{"compound": "Zr₄CuLiSb₆", "space_group": "I4̄2m, tetragonal", "method": "PET-OMat-S (machine-learned potential)", "unit cell volume [Å³]": 543.2, "number of formula units Z": 2}
{"compound": "TiSi2C3", "space_group": "P3m1", "method": "TM", "unit cell volume (6 atoms) [Å³]": 66.96}
{"compound": "CsCl-type MgSc", "method": "DFT (r2SCAN)", "unit cell volume (2 atoms) [Å³]": 46.58, "volume per atom [Å³]": 23.29}
{"compound": "Mo₂ZrSiC₄", "space_group": "P3m1, trigonal", "method": "DFT (PBEsol)", "unit cell volume [Å³]": 101.4, "number of atoms in the cell": 8}
{"compound": "GeSi₂N₄", "space_group": "Pm, monoclinic", "method": "PET-OMat-S (machine-learned potential)", "unit cell volume (14 atoms) [Å³]": 157.8, "volume per atom [Å³]": 11.27}
{"compound": "Ge5Si9", "space_group": "R3m", "method": "DFT (PBE)", "unit cell volume (hexagonal axes, 42 atoms) [Å³]": 903.9}
{"compound": "Al₆CuNi₅", "space_group": "Cmmm, orthorhombic", "method": "DFT (r2SCAN)", "unit cell volume (24 atoms) [Å³]": 285.8}
{"compound": "KSrNbTcO6", "space_group": "F-43m", "method": "DFT (r2SCAN)", "unit cell volume [Å³]": 503.6, "number of atoms in the cell": 40}
{"compound": "Ca₂BaI₄Br₂", "space_group": "C2, monoclinic", "method": "PET-MAD-S 1.6 (machine-learned potential)", "unit cell volume (Z = 2) [Å³]": 767.9, "volume per atom [Å³]": 42.66}
{"compound": "Fe₁₃Ge₃", "space_group": "Pm3̄m, cubic", "method": "DFT (r2SCAN)", "unit cell volume (Z = 1) [Å³]": 192.6}
{"compound": "Ta8Nb2Hg4C5", "space_group": "R-3m", "method": "DFT (r2SCAN)", "unit cell volume (hexagonal axes, Z = 3) [Å³]": 904.6}
{"compound": "Sc₃AgS₄", "space_group": "Pm3̄m, cubic", "method": "DFT (PBEsol)", "unit cell volume (8 atoms) [Å³]": 141.2, "volume per atom [Å³]": 17.65}
{"compound": "Pt₈NiCa₃", "space_group": "R3̄m, rhombohedral", "method": "DFT (r2SCAN)", "unit cell volume (hexagonal axes) [Å³]": 642.6, "number of atoms in the cell": 36, "volume per atom [Å³]": 17.85}
{"compound": "Mo₁₅Tl₃Se₁₉", "space_group": "P2₁/m, monoclinic", "method": "DFT (r2SCAN)", "unit cell volume [Å³]": 1702, "number of formula units Z": 2}
{"compound": "TiCa₃CP₂", "space_group": "P6̄m2, hexagonal", "method": "SevenNet-l3i5 (machine-learned potential)", "unit cell volume (7 atoms) [Å³]": 152.5, "volume per atom [Å³]": 21.79}
{"compound": "GeScGaTe₄", "space_group": "I4̄m2, tetragonal", "method": "PET-MAD-S 1.6 (machine-learned potential)", "unit cell volume (Z = 2) [Å³]": 401.0}
{"compound": "Al₅Mo₃Ti₂", "space_group": "R3̄m, rhombohedral", "method": "DFT (r2SCAN)", "unit cell volume (hexagonal axes, 30 atoms) [Å³]": 461.4}
{"compound": "PdMg₂Eu", "space_group": "Cmcm, orthorhombic", "method": "DFT (r2SCAN)", "unit cell volume (Z = 4) [Å³]": 379.8}
{"compound": "Hg₃AsF₆", "space_group": "Immm, orthorhombic", "method": "rev-vdW-DF2", "unit cell volume [Å³]": 501.4, "number of formula units Z": 2, "volume per atom [Å³]": 25.07}
{"compound": "zinc-blende ZnO", "method": "PET-MAD-S 1.6 (machine-learned potential)", "unit cell volume [Å³]": 94.31, "number of atoms in the cell": 8, "volume per atom [Å³]": 11.79}
{"compound": "Sc4AsBi3", "space_group": "Cmmm", "method": "DFT (r2SCAN)", "unit cell volume (16 atoms) [Å³]": 407.3, "volume per atom [Å³]": 25.45}
{"compound": "Ta₂Hf₃Si₃B", "space_group": "P6₃/mcm, hexagonal", "method": "DFT (r2SCAN)", "unit cell volume [Å³]": 283.0, "number of formula units Z": 2}
{"compound": "CdBi₂O₂F₄", "space_group": "I4mm, tetragonal", "method": "r2SCAN+rVV10", "unit cell volume [Å³]": 270.2, "number of atoms in the cell": 18}
{"compound": "AgAu₆Ta", "space_group": "C2/m, monoclinic", "method": "SevenNet-l3i5 (machine-learned potential)", "unit cell volume [Å³]": 286.0, "number of atoms in the cell": 16}